First-principles data

| Formula | Space group | Case | Functional | Remark | Result |
|---|---|---|---|---|---|
| Mg2SnGeN4 | Pmn21 | - | r²SCAN+rVV10 | - | formation energy per atom -0.66 eV atom⁻¹ |
| lanthanum indium gallium oxide (La3In2Ga3O12) | Ia-3d | - | r²SCAN, with faces that a learned potential relaxed and DFT didn't | - | energy of formation of a 5 nm nanocrystal based on surface slabs optimised with an ML potential instead of DFT -2.536 eV atom⁻¹ |
| Zn2Si2AsP3 | C2 | H in an interstitial position, under the most favorable growth conditions for the defect | r²SCAN with HSE06 band edges | - | formation energy in the +1 charge state with the Fermi level at the valence band maximum 0.79 eV; formation energy in the -1 charge state with the Fermi level at the valence band maximum 3.08 eV |
| intermetallic MgY2 | I4/mmm | - | r²SCAN | - | elastic stiffness constant C13 30.60 GPa; elastic stiffness constant C33 51.02 GPa; elastic stiffness constant C44 39.04 GPa; Poisson's ratio (Hill) 0.230; vL (polycrystal) 4.502 km/s; speed of sound (shear waves, polycrystal) 2.667 km/s |
| zirconium-tungsten-boron amorphous alloy (50 at.% Zr, 11 at.% W and 39 at.% B) | - | - | r²SCAN | a learned potential made the glass | mass per unit volume 7.423 g/cc; mean nearest-neighbour bond distance 2.790 Å; formation energy -0.269 eV atom⁻¹ |
| zinc-blende GaAs | F-43m | Be on Ga's site next to Cu on Ga's site | r²SCAN | - | transition level ε(0/−1) measured from the VBM 0.12 eV; transition level ε(−1/−2) measured from the VBM 0.34 eV; transition level ε(−2/−3) measured from the VBM 0.69 eV |
| intermetallic Cs2Pb3 | C2/c | - | r²SCAN | - | mean Cs Bader volume 44.6 Å³; mean Pb Bader volume 47.3 Å³ |
| CaCu(SeO3)2 | C2/c | - | r²SCAN | - | formation energy per atom -1.42 eV atom⁻¹ |